When triclinic C9H7P3 in P-1, no. 2 ((001)-plane biaxial strain: +2%) is calculated with rVV10 (remark: doubtful), the electron effective mass is 1.92 m_e.
We ran r2SCAN+rVV10 on R-3m Sr3V2O8(01-12) on Pmc21 AlGaN2(100) [wurtzite (11-20)] and found that its W_sep is 1.38 J/m^2, its shortest interfacial contact distance is 1.82 Å and its dipole-induced potential shift at the interface is -1.32 eV.
We ran r2SCAN on NpRh3H in Pm-3m and found that its unscreened plasma energy of the conduction electrons is 4.87 eV, its lowest volume plasmon energy E_p is 11.46 eV, its total solar absorptance of an opaque surface is 45 %, its VLT (10 nm film) is 32 % and its average interband contribution to Im(ε) in the 800–2500 nm range is 34.
When YCuO2 (phase not stated) is measured, the optical gap is 3.5 eV. When 2H delafossite YCuO2 is calculated with HSE06, the calculated bandgap is 4.00 eV.
We ran G0W0 with spin-orbit coupling on tetragonal In2AlP3 in I-4m2, no. 119 and found that its calculated bandgap is 2.18 eV.
When the Cd vacancy (V_Cd) in defect chalcopyrite CdAl2Te4 (under the most favorable growth conditions for the defect) is calculated with r2SCAN+rVV10 with HSE06 band edges, the energy of defect formation with the Fermi level at the gap centre is 0.52 eV.
We ran r2SCAN on antifluorite Mg2Sn in Fm-3m (at 300 K) and found that its phonon frequency below which 50% of the heat is carried for a grain size of 100 nm is 76 cm-1 and its phonon frequency below which 90% of the heat is carried for a grain size of 100 nm is 201 cm-1.
We ran PBEsol on a (010)-oriented monoclinic BaS2 surface in C2/c, no. 15 (7.0 Å slab) and found that its VBM depth below vacuum is 3.40 eV.
We ran PBEsol on tetragonal Hf5Cd4Al in P4/mmm, no. 123 ((001)-plane biaxial strain: +1.5%) and found that its volume per atom is 20.0 Å3/atom.
We ran HSE06 on orthorhombic HfTi2N2 in Immm, no. 71 and found that its formation energy per atom is -1.62 eV atom⁻¹.
We ran r2SCAN on trigonal LaIr2O6 in P-31m, no. 162 and found that its maximum local spin magnetic moment μ_spin within a sphere is 0.63 μ_B.
We ran MACE-MPA-0 (machine-learned potential) on Cu5RhPt2 in P3m1 and found that its volume per atom is 13.5 Å3/atom.